First-principles data

Ta$_{2}$Co$_{12}$P$_{7}$ (P$\bar{6}$, #174) | r2SCAN | average Bader charge of Ta 1.57 e | average Bader charge of Co 0.13 e | average Bader charge of P -0.66 e
Ni$_{7}$SnAs$_{2}$ (I4/mmm, #139) | r2SCAN | average Bader charge of Ni 0.01 e | average Bader charge of Sn 0.51 e | average Bader charge of As -0.28 e
Rb$_{3}$FeCl$_{5}$ (I422, #97) | r2SCAN+U+rVV10 | average Bader charge of Rb 0.87 e | average Bader charge of Fe 1.30 e | average Bader charge of Cl -0.78 e
C$_{13}$H$_{16}$ClCuN$_{3}$O$_{3}$ (P$\bar{1}$, #2) | r2SCAN+rVV10 | average Bader charge of N -1.34 e | average Bader charge of H 0.17 e | average Bader charge of Cu 1.12 e | average Bader charge of C 0.35 e | average Bader charge of O -1.22 e | average Bader charge of Cl -0.74 e
ScZr$_{2}$Sn (Cmcm, #63) | r2SCAN | average Bader charge of Sc 1.47 e | average Bader charge of Zr 0.27 e | average Bader charge of Sn -2.01 e
ordered IrGa$_{0.25}$Al$_{0.75}$ (P4/mmm, #123) | r2SCAN | average Bader charge of Ir -1.94 e | average Bader charge of Ga 0.90 e | average Bader charge of Al 2.29 e
CaYBi (I4/mmm, #139) | r2SCAN+rVV10 | average Bader charge of Ca 1.35 e | average Bader charge of Y 0.72 e | average Bader charge of Bi -2.08 e
SrCaIr4 (F-43m) | r2SCAN | average Bader charge of Sr 1.32 e | average Bader charge of Ca 1.39 e | average Bader charge of Ir -0.68 e
CoRh$_{14}$Pt (Amm2, #38) | r2SCAN | average Bader charge of Co 0.55 e | average Bader charge of Rh -0.01 e | average Bader charge of Pt -0.41 e
CsCo(SeO4)2 (P-1) | r2SCAN+U | average Bader charge of Cs 0.92 e | average Bader charge of Co 1.87 e | average Bader charge of Se 2.98 e | average Bader charge of O -1.10 e
Zr$_{4}$TaGa$_{3}$ (I4/mcm, #140) | r2SCAN | average Bader charge of Zr 1.12 e | average Bader charge of Ta 0.14 e | average Bader charge of Ga -1.54 e
La$_{2}$PdAu$_{3}$In$_{4}$ (P$\bar{4}$m2, #115) | r2SCAN | average Bader charge of La 1.64 e | average Bader charge of Pd -0.78 e | average Bader charge of Au -1.24 e | average Bader charge of In 0.30 e
LaPdAl$_{3}$ (Pnma, #62) | r2SCAN | average Bader charge of La 1.24 e | average Bader charge of Pd -3.36 e | average Bader charge of Al 0.71 e
Sr$_{3}$RhZn$_{3}$ (C2/m, #12) | r2SCAN | average Bader charge of Sr 1.26 e | average Bader charge of Rh -1.39 e | average Bader charge of Zn -0.79 e
dibarium ferrite (C2/c, #15) | r2SCAN+U | average Bader charge of Ba 1.58 e | average Bader charge of Fe 1.72 e | average Bader charge of O -1.32 e
Zr$_{2}$V$_{3}$Co (R$\bar{3}$m, #166) | r2SCAN | average Bader charge of Zr 1.17 e | average Bader charge of V -0.17 e | average Bader charge of Co -1.81 e